Computed values

Ni dissolved in Cu / r2SCAN meta-GGA / dγ_SF/dc 2.34 mJ/m² per at.% / γ_SFE (pure host metal) 51.1 mJ/m² / volume increase per atom of solute in solid solution -1.34 Å³
GeIn2Se [I-42d, tetragonal], N substitutional on Se (NSe) / HSE06 hybrid DFT / (−/0) level relative to the valence band maximum 0.04 eV / (−/0) level's depth below the conduction band minimum 0.45 eV
Ca2IrPt3Sn4 intermetallic [P-4m2, tetragonal] / r2SCAN meta-GGA / ħω_p (intraband, unscreened) 4.31 eV / minimum unscreened plasma energy over polarizations 3.09 eV / lowest plasmon frequency 13.28 eV / localised surface plasmon Q factor (−ε_1/ε_2) for 633 nm light 0.49 / solar absorptance α_s (opaque) 40 % / visible light transmittance of a 10 nm film 34 %
hafnium zirconium sulfide (HfZrS4) [P-3m1, trigonal] / PET-OMAD-S+D3(BJ) (machine-learned potential) / ΔE_f -1.71 eV per atom
theta-Al2O3, Si substitutional on Al next to a Si substitutional on Al (SiAl–SiAl) / r2SCAN meta-GGA / metastable (+/2+) level relative to the valence band maximum 4.83 eV / metastable (0/+) level relative to the valence band maximum 4.05 eV / metastable (2−/−) level relative to the valence band maximum 5.00 eV
WC-type NV [P-6m2, hexagonal] / DFT (PBEsol) / shear modulus μ 281 GPa / E-modulus 670 GPa; vs measured: NV (Fm-3m): shear modulus = 159 GPa (isotropic average); NV (NaCl type, Fm-3m): Young's modulus = 357 GPa
NiAlSn [F-43m], 119Sn Mössbauer spectrum / r2SCAN meta-GGA / isomer shift at Sn nuclei (CaSnO3 or SnO2 standard) 1.54 mm/s / quadrupole splitting (QS) at the Sn site 0.00 mm/s
BaVO2(PO4) [P21/c] / r2SCAN meta-GGA / single-axis rms displacement u_rms (Ba, 0 K) 0.039 angstrom / single-axis rms displacement u_rms (V, 0 K) 0.039 angstrom / single-axis rms displacement u_rms (P, 0 K) 0.042 angstrom / single-axis rms displacement u_rms (O, 0 K) 0.060 angstrom